## palladium platinum arsenide (PdPt5As) in P4/mmm
DFT-r2SCAN results
Pd 4d orbital occupancy per atom: 9.2
occupied Pd 4d band center relative to the Fermi level: -2.81 eV
Pt 5d orbital occupancy per atom: 9.0
occupied Pt 5d band center relative to the Fermi level: -3.24 eV
As 4s orbital occupancy per atom: 1.6
occupied As 4s band center relative to the Fermi level: -12.83 eV

## KLiSnSe2 in C2/m
r²SCAN+rVV10 results
K 3p orbital occupancy per atom: 6.0
DOS-weighted average of E − E_VBM over occupied K 3p states: -13.99 eV
Sn 5s orbital occupancy per atom: 1.7
DOS-weighted average of E − E_VBM over occupied Sn 5s states: -5.83 eV
Sn 5p orbital occupancy per atom: 2.0
Se 4p orbital occupancy per atom: 4.9

## intermetallic CaLaNi4Sn2 in P-6m2
DFT-r2SCAN results
La 5d orbital occupancy per atom: 2.1
occupied La 5d band center relative to the Fermi level: -2.45 eV
La 4f orbital occupancy per atom: 0.2
occupied La 4f band center relative to the Fermi level: -1.67 eV
Ni 3d orbital occupancy per atom: 9.0
occupied Ni 3d band center relative to the Fermi level: -1.74 eV

## manganese protactinium selenide (Mn3PaSe6) in R3
DFT-r2SCAN results
Mn 3d orbital occupancy per atom: 5.3
occupied Mn 3d band center relative to the Fermi level: -3.44 eV
Pa 6d orbital occupancy per atom: 2.7
Pa 5f orbital occupancy per atom: 1.7
occupied Pa 5f band center relative to the Fermi level: -1.49 eV
Se 4p orbital occupancy per atom: 4.7